Calculated properties

| formula | method | remark | result |
|---|---|---|---|
| Fm-3m MgO(100) on Cmc21 Al4CO4(010) | r2SCAN+rVV10 | - | interfacial work of separation 0.72 J/m^2; shortest film–substrate distance 1.89 Å; interface dipole potential step ΔV -1.44 eV |
| film of orthorhombic YF$_{3}$ (010) on cubic BaF$_{2}$ (110) | r2SCAN+rVV10 | - | interfacial work of separation 0.510 J/m^2; shortest film–substrate distance 2.25 Å; interface dipole potential step ΔV 2.73 eV |
| film of cubic MgAu (110) on cubic LaZn (110) | r2SCAN+rVV10 | - | interfacial work of separation 1.83 J/m^2; shortest film–substrate distance 2.72 Å; contact potential difference 1.06 eV |
| Pm-3m VRh3(111) on I41/amd NbBO4(110) | r2SCAN+rVV10 | this method failed a lab check: work of separation | interfacial work of separation 2.29 J/m^2 |
| film of hexagonal NiSb (10$\bar{1}$1) on rhombohedral RbNdO$_{2}$ (10$\bar{1}$4) | r2SCAN+rVV10 | this method failed a lab check: work of separation | interfacial work of separation 1.16 J/m^2 |
| film of α-NdB$_{3}$O$_{6}$ (10$\bar{1}$) on orthorhombic InGaN$_{2}$ (100) [wurtzite (11-20)] | r2SCAN+rVV10 | - | interfacial work of separation 1.06 J/m^2; shortest film–substrate distance 1.57 Å; interface dipole potential step ΔV -0.67 eV |
| Fm-3m Pb(111) on Pbcn FeAl3Si2(001) | r2SCAN+rVV10 | - | interfacial work of separation 1.60 J/m^2; shortest film–substrate distance 2.85 Å; contact potential difference -1.05 eV |
| film of rhombohedral KErTe$_{2}$ (10$\bar{1}$4) on tetragonal HgCdTe$_{2}$ (001) [zincblende (100)] | r2SCAN+rVV10 | - | interfacial work of separation 0.49 J/m^2; shortest film–substrate distance 3.03 Å; interface dipole potential step ΔV -0.43 eV |